{"compound": "ScNb2O6", "space_group": "P2_1, no. 4", "system": "+1% uniaxial strain parallel to [100]", "method": "DFT-r2SCAN", "lattice constant a [Å]": 5.779, "lattice constant b [Å]": 4.730, "lattice constant c [Å]": 7.887, "density [g/cm³]": 5.050, "mean distance to the nearest neighbour [Å]": 1.989, "shortest distance from Nb to its first shell of neighbours [Å]": 1.929}
{"compound": "HoNi4As2", "space_group": "P4_2/mnm, no. 136", "method": "DFT-r2SCAN", "interband ε2 (0.5 eV)": 97, "interband ε2 (0.75 eV)": 56, "interband ε2 (1 eV)": 27, "interband ε2 (1.25 eV)": 24, "interband ε2 (1.5 eV)": 19, "interband ε2 (2 eV)": 14}
{"compound": "Ca2MnCu3As4", "space_group": "P-4m2", "method": "DFT-HSE06", "computed band gap [eV]": 0.00}
{"compound": "CaNiAl2", "space_group": "Cmcm", "method": "DFT-r2SCAN", "interband ε2 (3 eV)": 12, "interband ε2 (5 eV)": 5.3}
{"compound": "lithiowodginite (LiTa3O8)", "system": "Li_Ta, 8f (0.24, 0.09, 0.75)", "method": "r2SCAN with HSE06 band edges", "transition level above valence band (-2/-4) [eV]": 2.06, "transition level below conduction band (-2/-4) [eV]": 2.88}
{"compound": "tetragonal Zr2Fe", "method": "BLYP", "density of states within about 0.4 eV of the Fermi level [states/eV per atom]": 1.087}
{"compound": "FeCo6Ni", "space_group": "Amm2, no. 38", "method": "r2SCAN with spin–orbit coupling", "spin magnetisation [T]": 1.92}
{"compound": "Rb2Se2O7", "space_group": "C2/c, no. 15", "system": "neutral V_Se, Se-rich chemical potentials", "method": "DFT-r2SCAN", "defect formation energy [eV]": 4.63}